crystal; space group; system; observed; functional; remark; result
orthorhombic silver niobium fluoride (AgNb2F11); Ibam; -; -; r2SCAN; -; "nearest neighbours (Nb–F) 1.89 Å; nearest neighbours (Ag–F) 2.43 Å"
tetragonal Bi1 Ca4 I1 Se2; I4/mmm; -; -; LDA; -; elastic Debye temperature 266.3 K
cubic Zr-Pt-Pb compound ZrPtPb; F-43m; -; -; r2SCAN+SOC; -; "valence split off energy 0.61 eV; valence spin splitting 0.00 meV; conduction spin splitting 100 meV; conduction spin splitting coefficient α 0.70 eV Å"
rhombohedral sodium copper phosphide (Na3Cu3P2); R-3m; -; -; r2SCAN; -; "nearest neighbours (Cu–P) 2.24 Å; nearest neighbours (Na–P) 2.91 Å; nearest neighbours (Na–Na) 3.30 Å"
cubic Ca3 F3 N1; Pm-3m; -; -; BSE on r2SCAN; -; "linear dichroism of the N K edge 0.00 Mb; depth of the N K edge's first peak under the conduction band by the Bethe-Salpeter equation 0.1 eV"
sodium chloride; -; -; band gap 8.5 eV (NaCl type); optB86b-vdW; -; calculated band gap 5.2 eV
trigonal thallium gallium hafnium bromide (TlGaHfBr6); P-31c; -; -; r2SCAN+rVV10; -; formation energy -1.2 eV/atom
hexagonal potassium chromium bromide (K3Cr2Br9); P63/m; -; -; r2SCAN+U+rVV10; -; "energy above hull 0.0 meV/atom; density 3.77 g/cm³"
tetragonal Ge1 Ir4 La2 Sb3; P-4m2; -; -; r2SCAN; -; "colour CIELAB (L*) 71; colour CIELAB (a*) 2; colour CIELAB (b*) -1; colour CIELAB (C*) 2"
monoclinic Y-Sc-Mg compound Y2ScMg8; C2/m; -; -; r2SCAN; -; "mean Bader charge (Y) 0.92 e; mean Bader charge (Sc) 0.75 e; mean Bader charge (Mg) -0.32 e"
orthorhombic Cr2 O8 Sn1 Te1(010); Cmmm; 2 O termination above Cr2SnTeO4; -; r2SCAN+U; -; moment within spheres of topmost atoms (Cr) 2.38 μB
monoclinic calcium yttrium telluride (CaY2Te4); P2/m; -; -; r2SCAN shifted to the HSE06 gap+SOC; -; "calculated onset above band gap 1.30 eV; onset of direct absorption at 10 per μm 2.42 eV; direct absorption at 589 nm 0.13 per μm; efficiency of an ideal solar cell 0.5 μm thick by direct absorption 6.9 %"
tetragonal Ti-Pd-Zn compound Ti4Pd4Zn(001); I4/mmm; film thickness 5.7 Å; -; HSE06; -; work function 3.9 eV
monoclinic tantalum chromium boride (Ta2Cr3B4); P21/c; -; -; r2SCAN; -; "interband ε2 (3 eV) 16; interband ε2 (5 eV) 13"
monoclinic lithium molybdenum fluoride (LiMoF4); P21/c; -; -; HSE06; -; calculated least direct gap 4.06 eV
tetragonal cesium iron bromide (Cs3FeBr5); I4/mcm; Te incorporated on the Br sublattice (next to 1 Fe), 1 of 20 replaced; -; B3LYP; -; "calculated widest gap near the Fermi level 2.688 eV; calculated gap between filled and empty levels 2.688 eV; net spin moment of the cell 17 μB; largest spin moment on one atom 3.693 μB"
monoclinic manganese iron fluoride (MnFeF5); C2/c; double counting: following, kelvin: 600; -; PBEsol+DMFT at 600 K; -; magnetic ions' share of the states at the poorer edge of the gap by DMFT, taken as 0 if there is no gap or a wide band sets it 25 %
tetragonal Y-Cu-Zn compound Y2CuZn; P4/mmm; -; -; r2SCAN; -; "plasma frequency 4.12 eV; rms Fermi velocity 4.52 ×10⁵ m/s; resistivity times mean free path 13.6 ×10⁻¹⁶ Ω m²; lowest plasma frequency 3.95 eV; highest plasma frequency 4.21 eV; resistivity times mean free path along best axis 13.3 ×10⁻¹⁶ Ω m²"
NaLuZn2F8; I422; -; -; r2SCAN; -; volume 12 Å³/atom
tetragonal copper magnesium titanium selenide (Cu2MgTiSe4); I-42m; -; -; r2SCAN+SOC; The undoped crystal's own electrons and holes change the coefficient by 10 μV/K or more up to 10¹⁸ per cm³ at 600 K and up to 10¹⁹ at 900 K, and the second set's often at heavier doping and lower temperature too. Those values hang on the gap, and on giving electrons and holes the same relaxation time. r2SCAN usually makes a gap too narrow. HSE06 gives these bands a gap of 1.71 eV; "undoped Seebeck coefficient (a, 600 K) -46 μV/K; undoped Seebeck coefficient (a, 900 K) 16 μV/K; undoped Seebeck coefficient (c, 600 K) -353 μV/K; undoped Seebeck coefficient (c, 900 K) -170 μV/K"
trigonal As2 O8 Ta1 Tl1; P-3m1; -; -; r2SCAN; -; "energy above hull 38 meV/atom; cohesive energy 4.99 eV/atom; density 5.38 g/cm³; formation energy with spin-orbit coupling -1.764 eV/atom"
rhombohedral bismuth chromite; R3c; -; -; r2SCAN+U; -; "hole mass (in the ab plane) 2.0 m_e; hole mass (along c) 3.5 m_e"
trigonal yttrium scandium nitride (Y2ScN3); P-3m1; -; -; r2SCAN; -; bulk modulus 181 GPa
ScMg5; P4/mmm; -; -; r2SCAN; -; "colour CIELAB (L*) 91; colour CIELAB (a*) 0.00; colour CIELAB (b*) -2; colour CIELAB (C*) 2"
film of antifluorite Na2O(111) on hexagonal MoTe2(0001); -; -; -; r2SCAN+rVV10; -; "work of separation 0.298 J/m²; shortest distance across 3.11 Å; interface dipole -1.00 eV"
tetragonal palladium platinum arsenide (Pd5PtAs); P4/mmm; -; -; r2SCAN; -; calculated band gap with spin-orbit coupling 0.00 eV
CoSi3P3; P21; -; -; r2SCAN shifted to the HSE06 gap; -; "refractive index at long wavelengths 3.84; electronic permittivity 14.8; refractive index at 589 nm 4.74; birefringence at long wavelengths 0.099; birefringence at 589 nm 0.308; onset of direct absorption at 1 per μm 2.15 eV"
monoclinic strontium palladium arsenide (Sr2Pd6As); C2/m; -; -; r2SCAN; -; states at the Fermi level 0.51 per eV per atom
rhombohedral Ca1 Cu1 Nb1 O6 Ti1; R3; -; -; HSE06; without LO-TO splitting; highest zone-center phonon frequency 870 cm-1
Ca2Au3GaGe4; P-4m2; -; -; r2SCAN; -; states at Fermi level with spin-orbit coupling 0.22 per eV per atom
amorphous Ta41Hf33Ge26 oxide; -; -; -; r2SCAN+rVV10; "a learned potential made the glass; this method failed its lab check; its conductivities tend to be low"; Allen-Feldman thermal conductivity (600 K) 0.767 W/(m K)
orthorhombic Zr-Ir-Cu compound Zr6Ir5Cu; Immm; -; -; r2SCAN; -; volume 18 Å³/atom